Computed values

An O interstitial in cubic Ag2O [Pn-3m, No. 224] was studied in r2SCAN with HSE06 band edges, where its unpaired electrons (charge +1) equals 1, its unpaired electrons (charge 0) equals 0.00 and its unpaired electrons (charge -1) equals 1.
Within r²SCAN, a (11-20) slab of barium titanium fluoride (BaTiF6) (roughly 7 Å in thickness, outermost F sites occupied by Cl) is found to have an electron affinity of 5.34 eV.
Within MACE-MPA-0+D3(BJ) (machine-learned potential), Mg3Cd2ZnO6 [P3m1] is found to have an energy of formation of -2.03 eV/atom.
Within r²SCAN, calcium germanide (Ca7Ge6) [Pnma, No. 62] is found to have a hydrostatic bulk modulus of 45.6 GPa.
Within r2SCAN shifted to the HSE06 gap, Ca3CePu2N6 [C2/m] is found to have a refractive index at long wavelengths of 3.02, an electronic permittivity of 9.14, a refractive index at 589 nm of 3.20, a birefringence at long wavelengths of 0.703, a birefringence at 589 nm of 0.958 and an onset of direct absorption at 1 per μm of 1.34 eV.
ordered AgI0.25Br0.25Cl0.5 [I-4, No. 82] was studied in r2SCAN+rVV10, where its energy above hull equals 71 meV/atom, its cohesive energy equals 2.72 eV/atom, its density equals 5.10 g/cm³ and its formation energy with spin-orbit coupling equals -0.434 eV/atom.
Within r²SCAN, Co5Pt4 intermetallic [I4/mmm, No. 139] is found to have a net moment of 1.26 μB/atom.
Within r²SCAN, sodium cadmium iridium oxide (Na2Cd2IrO6) [C2/m, No. 12] is found to have a distance to the next valence band of its spin of 0.14 eV.